Simulation summary

Task: estimate the r2SCAN result for CoNi2Pt (space group I-4m2).
Answer: electrons per atom (filled shells, Co 3d) 7.7, band centre from the Fermi level (filled shells, Co 3d) -2.69 eV, electrons per atom (filled shells, Ni 3d) 8.8, band centre from the Fermi level (filled shells, Ni 3d) -2.19 eV, electrons per atom (filled shells, Pt 5d) 9.0 and band centre from the Fermi level (filled shells, Pt 5d) -4.10 eV

Task: estimate the r²SCAN+rVV10 result for Li3Tl3CdI8 (space group R-3m).
Answer: electrons per atom (filled shells, Tl 6s) 2.0, band centre from the valence band top (filled shells, Tl 6s) -4.36 eV, electrons per atom (filled shells, Tl 6p) 1.0, electrons per atom (filled shells, Cd 4d) 10, band centre from the valence band top (filled shells, Cd 4d) -8.28 eV and electrons per atom (filled shells, I 5p) 5.5

Q: What does r2SCAN give for tetragonal Ag₂O₄PRb (space group I4̄2m, no. 121)?
A: The electrons per atom (filled shells, O 2p) is 5.1 and the band centre from the valence band top (filled shells, O 2p) is -3.84 eV.

Task: estimate the r2SCAN result for UCo4Sn (space group F-43m).
Answer: electrons per atom (filled shells, Sn 5s) 1.2, band centre from the Fermi level (filled shells, Sn 5s) -8.08 eV, electrons per atom (filled shells, Sn 5p) 2.8 and band centre from the Fermi level (filled shells, Sn 5p) -3.55 eV

Q: What does r2SCAN give for orthorhombic CuIrZr (space group Cmcm, no. 63)?
A: The electrons per atom (filled shells, Zr 4d) is 3.0, the band centre from the Fermi level (filled shells, Zr 4d) is -2.65 eV, the electrons per atom (filled shells, Ir 5d) is 8.1, the band centre from the Fermi level (filled shells, Ir 5d) is -2.96 eV, the electrons per atom (filled shells, Cu 3d) is 9.7 and the band centre from the Fermi level (filled shells, Cu 3d) is -2.94 eV.

Task: estimate the r²SCAN+U result for monoclinic BaFeNa₂O₈V₂ (space group C2/m, no. 12).
Answer: electrons per atom (filled shells, O 2p) 5.0 and band centre from the valence band top (filled shells, O 2p) -4.15 eV

Task: estimate the r²SCAN+rVV10 result for monoclinic Br₂Cl₂OTaTl (space group C2, no. 5).
Answer: electrons per atom (filled shells, Tl 6s) 1.9, band centre from the valence band top (filled shells, Tl 6s) -3.20 eV, electrons per atom (filled shells, Tl 6p) 0.6, band centre from the valence band top (filled shells, Tl 6p) -2.50 eV, electrons per atom (filled shells, Ta 5d) 2.6 and band centre from the valence band top (filled shells, Ta 5d) -3.58 eV

Q: What does r2SCAN give for tetragonal Ga₂In₉Sn (space group P4/mmm, no. 123)?
A: The electrons per atom (filled shells, Ga 4p) is 1.7, the band centre from the Fermi level (filled shells, Ga 4p) is -3.50 eV, the electrons per atom (filled shells, Sn 5s) is 1.6, the band centre from the Fermi level (filled shells, Sn 5s) is -6.50 eV, the electrons per atom (filled shells, Sn 5p) is 2.3 and the band centre from the Fermi level (filled shells, Sn 5p) is -3.08 eV.

Q: What does r2SCAN give for orthorhombic GePPd₄ (space group Pnma, no. 62)?
A: The electrons per atom (filled shells, P 3p) is 3.5 and the band centre from the Fermi level (filled shells, P 3p) is -5.52 eV.

Task: estimate the r2SCAN result for YMg2Pd5 (space group I4/mmm).
Answer: electrons per atom (filled shells, Y 4d) 2.0, band centre from the Fermi level (filled shells, Y 4d) -2.90 eV, electrons per atom (filled shells, Pd 4d) 9.5 and band centre from the Fermi level (filled shells, Pd 4d) -2.95 eV

Task: estimate the r2SCAN result for orthorhombic IrMg₅Y (space group Cmcm, no. 63).
Answer: electrons per atom (filled shells, Y 4d) 2.5, band centre from the Fermi level (filled shells, Y 4d) -2.14 eV, electrons per atom (filled shells, Ir 5d) 8.6 and band centre from the Fermi level (filled shells, Ir 5d) -2.45 eV

Task: estimate the r2SCAN result for cubic MoRuV₂ (space group Fm3̄m, no. 225).
Answer: electrons per atom (filled shells, V 3d) 3.8, band centre from the Fermi level (filled shells, V 3d) -2.48 eV, electrons per atom (filled shells, Mo 4d) 5.4, band centre from the Fermi level (filled shells, Mo 4d) -2.65 eV, electrons per atom (filled shells, Ru 4d) 7.2 and band centre from the Fermi level (filled shells, Ru 4d) -3.43 eV

Q: What does r2SCAN give for orthorhombic La₂PdSn₆ (space group Amm2, no. 38)?
A: The electrons per atom (filled shells, Sn 5s) is 1.4, the band centre from the Fermi level (filled shells, Sn 5s) is -7.32 eV, the electrons per atom (filled shells, Sn 5p) is 2.6 and the band centre from the Fermi level (filled shells, Sn 5p) is -2.62 eV.

Q: What does r²SCAN+rVV10 give for rhombohedral AgBr₆NaPb₂ (space group R3, no. 146)?
A: The electrons per atom (filled shells, Ag 4d) is 9.9, the band centre from the valence band top (filled shells, Ag 4d) is -1.74 eV, the electrons per atom (filled shells, Pb 6s) is 2.0, the band centre from the valence band top (filled shells, Pb 6s) is -6.68 eV, the electrons per atom (filled shells, Pb 6p) is 1.4 and the electrons per atom (filled shells, Br 4p) is 5.5.

Q: What does r²SCAN+rVV10 give for monoclinic EuGe₂Na₄Te₆ (space group C2, no. 5)?
A: The electrons per atom (filled shells, Te 5s) is 1.7, the band centre from the valence band top (filled shells, Te 5s) is -11.40 eV, the electrons per atom (filled shells, Te 5p) is 4.7 and the band centre from the valence band top (filled shells, Te 5p) is -2.74 eV.

Task: estimate the r2SCAN result for monoclinic Hf₂N₆ScZr₃ (space group C2/m, no. 12).
Answer: electrons per atom (filled shells, Sc 3d) 1.5, band centre from the Fermi level (filled shells, Sc 3d) -4.33 eV, electrons per atom (filled shells, Hf 5d) 2.3, band centre from the Fermi level (filled shells, Hf 5d) -4.82 eV, electrons per atom (filled shells, Zr 4d) 2.5 and band centre from the Fermi level (filled shells, Zr 4d) -4.15 eV

Q: What does r2SCAN give for monoclinic GaSc₆Zn₃ (space group P2₁/m, no. 11)?
A: The electrons per atom (filled shells, Ga 4p) is 2.9 and the band centre from the Fermi level (filled shells, Ga 4p) is -2.11 eV.

Q: What does r2SCAN give for Sr3ZnSi2 (space group P21/c)?
A: The electrons per atom (filled shells, Zn 3d) is 10, the band centre from the valence band top (filled shells, Zn 3d) is -7.03 eV, the electrons per atom (filled shells, Si 3p) is 4.3 and the band centre from the valence band top (filled shells, Si 3p) is -0.97 eV.

Task: estimate the r²SCAN+rVV10 result for monoclinic CsS₄SbSi (space group P2₁/m, no. 11).
Answer: electrons per atom (filled shells, Cs 5p) 6.0, band centre from the valence band top (filled shells, Cs 5p) -7.70 eV, electrons per atom (filled shells, Sb 5s) 1.9, band centre from the valence band top (filled shells, Sb 5s) -7.84 eV, electrons per atom (filled shells, Sb 5p) 2.3 and electrons per atom (filled shells, Si 3p) 2.2

Task: estimate the r2SCAN result for orthorhombic Hf₃PdSb₇ (space group Pnma, no. 62).
Answer: electrons per atom (filled shells, Hf 5d) 3.2, band centre from the Fermi level (filled shells, Hf 5d) -2.64 eV, electrons per atom (filled shells, Pd 4d) 9.3, band centre from the Fermi level (filled shells, Pd 4d) -3.86 eV, electrons per atom (filled shells, Sb 5s) 1.6 and band centre from the Fermi level (filled shells, Sb 5s) -9.59 eV

Task: estimate the r²SCAN+rVV10 result for rhombohedral BaGaPdSr (space group R3m, no. 160).
Answer: electrons per atom (filled shells, Ga 4p) 2.7 and band centre from the Fermi level (filled shells, Ga 4p) -1.86 eV

Task: estimate the r²SCAN+U result for monoclinic Cu₄O₅Pt (space group P2/m, no. 10).
Answer: electrons per atom (filled shells, Cu 3d) 9.3, band centre from the valence band top (filled shells, Cu 3d) -4.55 eV, electrons per atom (filled shells, Pt 5d) 8.3, band centre from the valence band top (filled shells, Pt 5d) -2.68 eV, electrons per atom (filled shells, O 2p) 5.1 and band centre from the valence band top (filled shells, O 2p) -4.76 eV

Q: What does r2SCAN give for Sr2IrInN (space group P4/mmm)?
A: The electrons per atom (filled shells, Ir 5d) is 7.7, the band centre from the Fermi level (filled shells, Ir 5d) is -2.96 eV, the electrons per atom (filled shells, In 5s) is 1.6, the band centre from the Fermi level (filled shells, In 5s) is -5.47 eV, the electrons per atom (filled shells, In 5p) is 2.6 and the band centre from the Fermi level (filled shells, In 5p) is -1.42 eV.

Q: What does r2SCAN give for cubic MnNiRuSi (space group F4̄3m, no. 216)?
A: The electrons per atom (filled shells, Si 3p) is 3.0 and the band centre from the Fermi level (filled shells, Si 3p) is -5.07 eV.

Q: What does r2SCAN give for orthorhombic AgF₈Li₂Sn (space group Cmmm, no. 65)?
A: The electrons per atom (filled shells, F 2p) is 5.7 and the band centre from the valence band top (filled shells, F 2p) is -3.13 eV.

Task: estimate the r²SCAN+rVV10 result for C28H18Br4CuF2N2O2 (space group C2).
Answer: electrons per atom (filled shells, N 2p) 3.5, band centre from the valence band top (filled shells, N 2p) -4.97 eV, electrons per atom (filled shells, H 1s) 0.7, band centre from the valence band top (filled shells, H 1s) -6.27 eV, electrons per atom (filled shells, Cu 3d) 9.3 and band centre from the valence band top (filled shells, Cu 3d) -2.32 eV

Q: What does r2SCAN give for orthorhombic CuNi₂Sc₂ (space group Immm, no. 71)?
A: The electrons per atom (filled shells, Sc 3d) is 1.9, the band centre from the Fermi level (filled shells, Sc 3d) is -2.16 eV, the electrons per atom (filled shells, Ni 3d) is 8.9, the band centre from the Fermi level (filled shells, Ni 3d) is -2.12 eV, the electrons per atom (filled shells, Cu 3d) is 9.7 and the band centre from the Fermi level (filled shells, Cu 3d) is -3.18 eV.

Task: estimate the r2SCAN result for Ba2AlO3F (space group P4/nmm).
Answer: electrons per atom (filled shells, F 2p) 5.8 and band centre from the valence band top (filled shells, F 2p) -4.49 eV

Q: What does r2SCAN give for orthorhombic B₄Eu₂Rh₄Ru (space group Fmmm, no. 69)?
A: The electrons per atom (filled shells, Rh 4d) is 8.1, the band centre from the Fermi level (filled shells, Rh 4d) is -3.17 eV, the electrons per atom (filled shells, B 2p) is 2.3 and the band centre from the Fermi level (filled shells, B 2p) is -3.74 eV.

Q: What does r2SCAN give for tetragonal AsF₂OSbSr₂Ti₂ (space group I4mm, no. 107)?
A: The electrons per atom (filled shells, Ti 3d) is 2.7, the band centre from the valence band top (filled shells, Ti 3d) is -2.43 eV, the electrons per atom (filled shells, Sb 5s) is 1.7, the band centre from the valence band top (filled shells, Sb 5s) is -9.32 eV, the electrons per atom (filled shells, Sb 5p) is 4.2 and the band centre from the valence band top (filled shells, Sb 5p) is -2.30 eV.

Task: estimate the r2SCAN result for tetragonal AsB₂Ti₅ (space group I4/mcm, no. 140).
Answer: electrons per atom (filled shells, Ti 3d) 2.9, band centre from the Fermi level (filled shells, Ti 3d) -1.64 eV, electrons per atom (filled shells, B 2p) 2.8, band centre from the Fermi level (filled shells, B 2p) -2.88 eV, electrons per atom (filled shells, As 4s) 1.5 and band centre from the Fermi level (filled shells, As 4s) -12.18 eV

Q: What does r2SCAN give for Sr2Pd4In3Sb (space group P-4m2)?
A: The electrons per atom (filled shells, Pd 4d) is 9.4, the band centre from the Fermi level (filled shells, Pd 4d) is -3.09 eV, the electrons per atom (filled shells, In 5s) is 1.4, the band centre from the Fermi level (filled shells, In 5s) is -5.67 eV, the electrons per atom (filled shells, In 5p) is 2.2 and the band centre from the Fermi level (filled shells, In 5p) is -2.49 eV.